HSE06 predicts that Ca$_{4}$FeNi$_{2}$C$_{5}$ in C2/m, no. 12 (remark: not the ground state) has a mean density of states in a window of roughly ±0.4 eV centred on E$_{F}$ of 0.151 states/eV per atom, a spin polarization near the Fermi level of -9.64 % and a highest spin magnetic moment among all atomic sites of 2.741 μB.
optB88-vdW gives calcium-site hafnium (next to 6 Ba and 6 Ca) in Ba$_{2}$Ca$_{7}$ in P$\bar{3}$1m, no. 162 (14.3% Hf-doped) a mean density of states in a window of roughly ±0.4 eV centred on E$_{F}$ of 1.622 states/eV per atom.
LDA gives NbZnCd$_{2}$ in P4/mmm, no. 123 a mean density of states in a window of roughly ±0.4 eV centred on E$_{F}$ of 0.442 states/eV per atom.
HSE06 predicts that zinc-site aluminum (6-fold site) in Y$_{2}$AuZn$_{5}$ in P2$_{1}$/m, no. 11 (sublattice concentration 1/20) has a mean density of states in a window of roughly ±0.4 eV centred on E$_{F}$ of 0.449 states/eV per atom.
r²SCAN predicts that a neutral zinc antisite on the silicon site in Ni$_{3}$ZnSi$_{2}$ in P6/mmm, no. 191 (36-atom supercell) has a mean density of states in a window of roughly ±0.4 eV centred on E$_{F}$ of 0.408 states/eV per atom.
PBEsol predicts that Ag$_{5}$Al$_{6}$ in Immm, no. 71 (at 1.5 GPa) has a mean density of states in a window of roughly ±0.4 eV centred on E$_{F}$ of 0.317 states/eV per atom.
r²SCAN gives Pd$_{6}$ZnIn$_{5}$ in C2/m, no. 12 a mean density of states in a window of roughly ±0.4 eV centred on E$_{F}$ of 0.330 states/eV per atom.
BEEF-vdW gives L12 PtCu$_{3}$ a mean density of states in a window of roughly ±0.4 eV centred on E$_{F}$ of 0.439 states/eV per atom.
WC predicts that Ta2WCN2 in P3m1 has a mean density of states in a window of roughly ±0.4 eV centred on E$_{F}$ of 0.135 states/eV per atom.
r2SCAN+D3(BJ)-ATM predicts that ScAg$_{3}$Zn$_{2}$ in P6$_{3}$/mmc, no. 194 has a mean density of states in a window of roughly ±0.4 eV centred on E$_{F}$ of 0.472 states/eV per atom.
LDA gives Rh$_{4}$GaAl$_{3}$ in P4/mmm, no. 123 a mean density of states in a window of roughly ±0.4 eV centred on E$_{F}$ of 0.380 states/eV per atom.
r²SCAN predicts that a neutral vacancy on the silicon sublattice in ScCu$_{6}$Si$_{2}$ in P4/mmm, no. 123 (36-atom supercell) has a mean density of states in a window of roughly ±0.4 eV centred on E$_{F}$ of 0.353 states/eV per atom.
r2SCAN+rVV10+SOC predicts that In substituting for Si in SrPd2GaSi in P4/nmm (1 in 8) has a mean density of states in a window of roughly ±0.4 eV centred on E$_{F}$ of 0.491 states/eV per atom.
HSE06 predicts that titanium-site zirconium in TiPd$_{2}$Zn in I4/mmm, no. 139 (sublattice concentration 1/8) (remark: doubtful: the average over energy may be far from the value at the Fermi level itself, and can even change the other way) has a mean density of states in a window of roughly ±0.4 eV centred on E$_{F}$ of 0.392 states/eV per atom.
r²SCAN gives a neutral zirconium antisite on the rhodium site in Zr$_{2}$MoRh in P4/mmm, no. 123 (32-atom supercell) a mean density of states in a window of roughly ±0.4 eV centred on E$_{F}$ of 0.791 states/eV per atom.
rev-vdW-DF2 predicts that NbW$_{3}$S$_{5}$Se$_{3}$ in P3m1, no. 156 has a mean density of states in a window of roughly ±0.4 eV centred on E$_{F}$ of 0.214 states/eV per atom.
PBEsol predicts that a neutral scandium antisite on the magnesium site in Mg$_{3}$Sc$_{3}$Rh$_{2}$ in P$\bar{6}$2m, no. 189 (24-atom supercell) has a mean density of states in a window of roughly ±0.4 eV centred on E$_{F}$ of 0.778 states/eV per atom.
optB88-vdW predicts that SrFe2P4 in I4/mmm has a mean density of states in a window of roughly ±0.4 eV centred on E$_{F}$ of 0.564 states/eV per atom.
PBEsol predicts that TaTiAl$_{6}$ in Cmme, no. 67 (at 8 GPa) has a mean density of states in a window of roughly ±0.4 eV centred on E$_{F}$ of 0.292 states/eV per atom.
r²SCAN predicts that indium-site silver in Y$_{3}$Rh$_{3}$In$_{2}$ in P6$_{3}$/mcm, no. 193 (sublattice concentration 1/8) has a mean density of states in a window of roughly ±0.4 eV centred on E$_{F}$ of 0.612 states/eV per atom.
LDA gives Co$_{2}$FeGe in Pm$\bar{3}$m, no. 221 a mean density of states in a window of roughly ±0.4 eV centred on E$_{F}$ of 1.079 states/eV per atom and a highest spin magnetic moment among all atomic sites of 2.778 μB.
PBEsol predicts that Ir4CuNi3 in Fmm2 has a mean density of states in a window of roughly ±0.4 eV centred on E$_{F}$ of 1.272 states/eV per atom and a ΔE$_{mix}$ vs. Pmmn IrNi and Pmmn IrCu of 6.639 meV/atom.
SCAN+rVV10 gives TaNbS4 in P-3m1 (-2% biaxial strain in the (0001) plane) a mean density of states in a window of roughly ±0.4 eV centred on E$_{F}$ of 0.625 states/eV per atom.
LDA predicts that NaCl-type yttrium monoselenide has a mean density of states in a window of roughly ±0.4 eV centred on E$_{F}$ of 0.489 states/eV per atom.
PBEsol gives a neutral Al-on-Pt antisite (10-fold site) in CaPt4Al6 in P-6m2 (66-atom cell) a mean density of states in a window of roughly ±0.4 eV centred on E$_{F}$ of 0.365 states/eV per atom.
HSE06 predicts that Ga$_{2}$BiSbS$_{4}$ in P2, no. 3 has a mean density of states in a window of roughly ±0.4 eV centred on E$_{F}$ of 0.100 states/eV per atom and a Γ-point frequency of the computational cell's topmost phonon branch of 357.4 cm-1.
PBEsol predicts that CaRhCoP2 in I-4m2 has a mean density of states in a window of roughly ±0.4 eV centred on E$_{F}$ of 0.612 states/eV per atom, a spin polarization near the Fermi level of 6.95 % and a highest spin magnetic moment among all atomic sites of 0.474 μB.
PBEsol predicts that nitrogen-site oxygen in ZrTiN in Pmn2$_{1}$, no. 31 (sublattice concentration 1/8) has a mean density of states in a window of roughly ±0.4 eV centred on E$_{F}$ of 0.539 states/eV per atom.
r2SCAN+SOC predicts that Cd substituting for Ga in Sr5Au2Ga in Fmmm (1 in 4) has a mean density of states in a window of roughly ±0.4 eV centred on E$_{F}$ of 0.738 states/eV per atom.
optB88-vdW predicts that V5W3Pd4 in I4mm (I4mm order with 33% unlike pairs) has a mean density of states in a window of roughly ±0.4 eV centred on E$_{F}$ of 0.861 states/eV per atom.
r²SCAN gives TaNb7AsP7 in P2 a mean density of states in a window of roughly ±0.4 eV centred on E$_{F}$ of 0.225 states/eV per atom.
r²SCAN gives Ti$_{5}$NbRu$_{6}$ in Immm, no. 71 a mean density of states in a window of roughly ±0.4 eV centred on E$_{F}$ of 0.397 states/eV per atom.